Simulation summary

crystal; space group; system; method; result
TiO2 (101) [I41/amd]/α-CdP2 (100) junction, fit 2; -; -; r2SCAN+rVV10 with HSE06 band edges; "valence offset (film less substrate) -3.03 eV; conduction offset (film less substrate) -1.55 eV"
Mg2CdZn2Te5; I-4m2; Nd on Cd's site; r2SCAN+rVV10 with HSE06 band edges; "zero phonon line (hole capture at charge 0) 2.03 eV; relaxation energy (hole capture at charge 0) 0.47 eV; emission peak if radiative (hole capture at charge 0) 1.57 eV; emission width at 300 K (hole capture at charge 0) 0.37 eV"
LaAg3Si2; C2/m; -; r2SCAN; "states at the Fermi level per eV per atom of its element (La 5d) 0.38; states at the Fermi level per eV per atom of its element (La 4f) 0.071; states at the Fermi level per eV per atom of its element (Ag 4d) 0.058; states at the Fermi level per eV per atom of its element (Si 3p) 0.36"
monoclinic PoS2; C2/m; -; r2SCAN+rVV10 shifted to the HSE06 gap; "calculated onset above band gap 0.58 eV; onset of direct absorption at 10 per μm 2.30 eV; direct absorption at 589 nm 0.00 per μm; efficiency of an ideal solar cell 0.5 μm thick by direct absorption 13.0 %"